trigonal ordered Si0.5Ge0.5 (P-3m1, No. 164) (+2% biaxial strain in the (0001) plane) was studied in GFN1-xTB (tight binding), where its energy relative to the unstrained cell equals 9.172 meV/atom and its mean in-plane stress, positive in tension equals 3.077 GPa.
tetragonal Ti2PbSrO6 (P4/mmm, No. 123) (+2% biaxial strain in the (001) plane) was studied in MACE-MPA-0+D3(BJ) (machine-learned potential), where its energy relative to the unstrained cell equals 9.967 meV/atom and its mean in-plane stress, positive in tension equals 6.306 GPa.
Within PBE, rock salt MgS (+3% shear strain between [110] and [001]) is found to have an energy relative to the unstrained cell of 2.719 meV/atom and a shear stress of 1.625 GPa.
Within PET-OMat-S (machine-learned potential), cubic FeO (Fm-3m, No. 225) (-1% biaxial strain in the (001) plane) is found to have an energy relative to the unstrained cell of 0.137 meV/atom and a mean in-plane stress, positive in tension of -0.608 GPa.
Within PBEsol, galena (PbS) (Fm-3m, No. 225) (+3% biaxial strain in the (001) plane, other dimensions held) is found to have an energy relative to the unstrained cell of 20.89 meV/atom and a mean in-plane stress, positive in tension of 4.045 GPa.
rock salt BaSe (Fm-3m, No. 225) (-1.5% uniaxial strain along [110]) was studied in PET-MAD-S 1.6 (machine-learned potential), where its energy relative to the unstrained cell equals 1.349 meV/atom and its uniaxial stress, positive in tension equals -0.801 GPa.
Within r2SCAN, HgZnSTe (Pmm2) (+1.6% biaxial strain in the (001) plane) is found to have an energy relative to the unstrained cell of 2.190 meV/atom and a mean in-plane stress, positive in tension of 0.893 GPa.
Within PET-OMAD-S (machine-learned potential), antifluorite Na2Se (Fm-3m, No. 225) (+1% biaxial strain in the (111) plane, other dimensions held) is found to have an energy relative to the unstrained cell of 0.879 meV/atom and a mean in-plane stress, positive in tension of 0.526 GPa.
Within PET-OMat-S (machine-learned potential), tetragonal B2NAs (P-4m2, No. 115) (+2% biaxial strain in the (001) plane) is found to have an energy relative to the unstrained cell of 10.94 meV/atom and a mean in-plane stress, positive in tension of 8.667 GPa.
Within PET-MAD-S 1.6+D3(BJ) (machine-learned potential), hexagonal TiSiC2 (P63mc, No. 186) (+0.8% biaxial strain in the (11-20) plane) is found to have an energy relative to the unstrained cell of 1.802 meV/atom and a mean in-plane stress, positive in tension of 3.139 GPa.
Within PBE+D3(BJ), delta-GaSe (P63mc, No. 186) (+3% biaxial strain in the (0001) plane) is found to have an energy relative to the unstrained cell of 13.60 meV/atom and a mean in-plane stress, positive in tension of 2.939 GPa.
Within PBE+D3, fluorite-type SrCl2 (-4.5% uniaxial strain along [111], other dimensions held) is found to have an energy relative to the unstrained cell of 10.44 meV/atom and a uniaxial stress, positive in tension of -2.546 GPa.
Within PBEsol+D3(BJ), trigonal Al2BAs3 (P3m1, No. 156) (+3.6% shear strain between [1-100] and [0001]) is found to have an energy relative to the unstrained cell of 2.947 meV/atom and a shear stress of 1.336 GPa.
cubic NiFe7 (Im-3m, No. 229) (-1.6% biaxial strain in the (111) plane) was studied in EAM (force field), where its energy relative to the unstrained cell equals 8.200 meV/atom and its mean in-plane stress, positive in tension equals -7.315 GPa.
tetragonal LuSi2NbO8 (I-4m2, No. 119) (+1.2% biaxial strain in the (100) plane) was studied in PBEsol, where its energy relative to the unstrained cell equals 4.648 meV/atom and its mean in-plane stress, positive in tension equals 6.030 GPa.
Within PBE, KTaO3 (Pm-3m) (+2.4% biaxial strain in the (001) plane, other dimensions held) is found to have an energy relative to the unstrained cell of 20.43 meV/atom and a mean in-plane stress, positive in tension of 10.14 GPa.
Within SevenNet-l3i5 (machine-learned potential), trigonal CoIrRu (P3m1, No. 156) (-2.25% biaxial strain in the (0001) plane, other dimensions held) is found to have an energy relative to the unstrained cell of 37.03 meV/atom and a mean in-plane stress, positive in tension of -21.84 GPa.
orthorhombic ordered PdGe0.5Si0.5 (Pmc21, No. 26) (-1.5% biaxial strain in the (001) plane) was studied in PET-OMAD-S (machine-learned potential), where its energy relative to the unstrained cell equals 3.888 meV/atom and its mean in-plane stress, positive in tension equals -2.813 GPa.
wurtzite AlSb (P63mc, No. 186) (-2.25% uniaxial strain along [0001]) was studied in r2SCAN, where its energy relative to the unstrained cell equals 5.277 meV/atom and its uniaxial stress, positive in tension equals -2.532 GPa.
Within MACE-MPA-0 (machine-learned potential), tetragonal IrO2 (P42/mnm, No. 136) (-2.25% biaxial strain in the (100) plane, other dimensions held) is found to have an energy relative to the unstrained cell of 21.22 meV/atom and a mean in-plane stress, positive in tension of -14.10 GPa.
hexagonal LiO (P63/mmc, No. 194) (+0.8% uniaxial strain along [11-20]) was studied in PBEsol, where its energy relative to the unstrained cell equals 0.237 meV/atom and its uniaxial stress, positive in tension equals 1.154 GPa.
Within PBE, orthorhombic AlInPSb (Pmm2, No. 25) (-0.75% biaxial strain in the (010) plane) is found to have an energy relative to the unstrained cell of 1.285 meV/atom and a mean in-plane stress, positive in tension of -0.840 GPa.
Within PET-OMAD-S (machine-learned potential), zinc-blende AlP (F-43m) (-1.6% biaxial strain in the (110) plane) is found to have an energy relative to the unstrained cell of 5.343 meV/atom and a mean in-plane stress, positive in tension of -2.628 GPa.
Within LAK, cubic CeO2 (+2% uniaxial strain along [111], other dimensions held) is found to have an energy relative to the unstrained cell of 3.091 meV/atom and a uniaxial stress, positive in tension of 4.482 GPa.